DFT results

[r2SCAN+rVV10] NaDySe2 in R-3m: Na-projected mean phonon frequency = 149 1/cm, Dy-projected mean phonon frequency = 104 1/cm, Se-projected mean phonon frequency = 138 1/cm
[r2SCAN meta-GGA] LiNd2IrO6 in P21/c: Li-projected mean phonon frequency = 342 1/cm, Nd-projected mean phonon frequency = 130 1/cm, Ir-projected mean phonon frequency = 195 1/cm, O-projected mean phonon frequency = 417 1/cm
[r2SCAN meta-GGA] MgTaN2 in I41/amd: Mg-projected mean phonon frequency = 353 1/cm, Ta-projected mean phonon frequency = 137 1/cm, N-projected mean phonon frequency = 533 1/cm
[r2SCAN+rVV10] anti-Th3P4-type Nd4Sb3: Nd-projected mean phonon frequency = 94 1/cm, Sb-projected mean phonon frequency = 112 1/cm
[r2SCAN meta-GGA] AgTaTeO6 in P-31c: Ag-projected mean phonon frequency = 72 1/cm, Ta-projected mean phonon frequency = 159 1/cm, Te-projected mean phonon frequency = 244 1/cm, O-projected mean phonon frequency = 459 1/cm
[r2SCAN meta-GGA] Ca4IrO6 in R-3c: mean vibrational frequency = 306 1/cm, θD (from mean phonon frequency) = 587 K, largest phonon band gap = 12 1/cm, zero-point energy (ZPE) = 56.9 meV atom⁻¹, constant-volume specific heat capacity at 298 K = 0.501 J/(g K)
[r2SCAN meta-GGA] Fe3SnGe in R-3m: Fe-projected mean phonon frequency = 192 1/cm, Sn-projected mean phonon frequency = 133 1/cm, Ge-projected mean phonon frequency = 164 1/cm
[r2SCAN meta-GGA] BaBi2O6 in P-31m: Ba-projected mean phonon frequency = 87 1/cm, Bi-projected mean phonon frequency = 151 1/cm, O-projected mean phonon frequency = 392 1/cm
[r2SCAN+rVV10] Sr3Bi2 (tristrontium dibismuthide) in R-3: Sr-projected mean phonon frequency = 97 1/cm, Bi-projected mean phonon frequency = 68 1/cm
[r2SCAN+U] Ba2Co(SeO3)2Cl2 in Pnnm: Ba-projected mean phonon frequency = 90 1/cm, Co-projected mean phonon frequency = 187 1/cm, Se-projected mean phonon frequency = 254 1/cm, Cl-projected mean phonon frequency = 146 1/cm, O-projected mean phonon frequency = 416 1/cm
[r2SCAN meta-GGA] Mg6SnO8 in Fm-3m: Mg-projected mean phonon frequency = 320 1/cm, Sn-projected mean phonon frequency = 239 1/cm, O-projected mean phonon frequency = 444 1/cm
[r2SCAN meta-GGA] PdAu2O4 in P4/ncc: mean vibrational frequency = 344 1/cm, θD (from mean phonon frequency) = 661 K, largest phonon band gap = 256 1/cm, zero-point energy (ZPE) = 64.1 meV atom⁻¹, constant-volume specific heat capacity at 298 K = 0.238 J/(g K)
[r2SCAN+U] Ni2Te3O8 in C2/c: Ni-projected mean phonon frequency = 215 1/cm, Te-projected mean phonon frequency = 183 1/cm, O-projected mean phonon frequency = 434 1/cm
[r2SCAN meta-GGA] CaSnTeO6 in P312: Ca-projected mean phonon frequency = 200 1/cm, Sn-projected mean phonon frequency = 212 1/cm, Te-projected mean phonon frequency = 258 1/cm, O-projected mean phonon frequency = 467 1/cm
[r2SCAN meta-GGA] Na2Cu2Si4O11 in P-1: Na-projected mean phonon frequency = 186 1/cm, Cu-projected mean phonon frequency = 215 1/cm, Si-projected mean phonon frequency = 595 1/cm, O-projected mean phonon frequency = 510 1/cm
[r2SCAN meta-GGA] Mg2ZnP2 in P3m1: Mg-projected mean phonon frequency = 222 1/cm, Zn-projected mean phonon frequency = 129 1/cm, P-projected mean phonon frequency = 253 1/cm
[r2SCAN meta-GGA] Mg2GeS4 in I-42m: Mg-projected mean phonon frequency = 250 1/cm, Ge-projected mean phonon frequency = 213 1/cm, S-projected mean phonon frequency = 244 1/cm
[r2SCAN meta-GGA] LaSiP3 in P21/c: La-projected mean phonon frequency = 104 1/cm, Si-projected mean phonon frequency = 349 1/cm, P-projected mean phonon frequency = 272 1/cm
[r2SCAN meta-GGA] V4SiSe8 in F-43m: V-projected mean phonon frequency = 213 1/cm, Si-projected mean phonon frequency = 323 1/cm, Se-projected mean phonon frequency = 155 1/cm
[r2SCAN meta-GGA] Sr5V3O12Br in P63/m: Sr-projected mean phonon frequency = 127 1/cm, V-projected mean phonon frequency = 425 1/cm, O-projected mean phonon frequency = 414 1/cm, Br-projected mean phonon frequency = 104 1/cm
[r2SCAN+U] inverse spinel nickel gallium oxide in P4122: Ni-projected mean phonon frequency = 246 1/cm, Ga-projected mean phonon frequency = 245 1/cm, O-projected mean phonon frequency = 485 1/cm
[r2SCAN meta-GGA] Bi2(SeO4)(TeO3)2 in C2/c: Bi-projected mean phonon frequency = 97 1/cm, Te-projected mean phonon frequency = 183 1/cm, Se-projected mean phonon frequency = 325 1/cm, O-projected mean phonon frequency = 408 1/cm
[r2SCAN meta-GGA] RbCr3S3 in P63/m: Rb-projected mean phonon frequency = 66 1/cm, Cr-projected mean phonon frequency = 205 1/cm, S-projected mean phonon frequency = 241 1/cm
[r2SCAN meta-GGA] Bi2(SeO3)3 in P21/c: Bi-projected mean phonon frequency = 92 1/cm, Se-projected mean phonon frequency = 251 1/cm, O-projected mean phonon frequency = 402 1/cm